Simulation summary

According to r²SCAN, Pd7SnBi2As2 (#139) has a colour CIELAB (L*) of 86, a colour CIELAB (a*) of 0.00, a colour CIELAB (b*) of 5 and a colour CIELAB (C*) of 5.
At the r²SCAN level, Ca6MgIn (#139) shows a colour CIELAB (L*) of 82, a colour CIELAB (a*) of 7, a colour CIELAB (b*) of 13 and a colour CIELAB (C*) of 15.
At the r²SCAN level, Hf4GaC2P (#187) shows a colour CIELAB (L*) of 72, a colour CIELAB (a*) of 3, a colour CIELAB (b*) of 2 and a colour CIELAB (C*) of 3.
According to r2SCAN+U, NiRhO4 (#109) has a colour CIELAB (L*) of 68, a colour CIELAB (a*) of 2, a colour CIELAB (b*) of 20 and a colour CIELAB (C*) of 20.
According to r²SCAN, Pd6AuTe (#225) has a colour CIELAB (L*) of 81, a colour CIELAB (a*) of 1, a colour CIELAB (b*) of 3 and a colour CIELAB (C*) of 3.
According to r²SCAN, Sc6IrAg5 (Immm) has a colour CIELAB (L*) of 69, a colour CIELAB (a*) of 7, a colour CIELAB (b*) of 9 and a colour CIELAB (C*) of 11.
According to r²SCAN, MnFe6Co (#166) has a colour CIELAB (L*) of 78, a colour CIELAB (a*) of 1, a colour CIELAB (b*) of 3 and a colour CIELAB (C*) of 3.
According to r²SCAN, Pt4GaGe (#123) has a colour CIELAB (L*) of 83, a colour CIELAB (a*) of -5, a colour CIELAB (b*) of 12 and a colour CIELAB (C*) of 13.